DFT results

Mg5Zn in R32 by PET-MAD-S 1.6 (machine-learned potential) -> unit cell volume (hexagonal axes, Z = 3) 374.8 Å³, volume per atom 20.82 Å³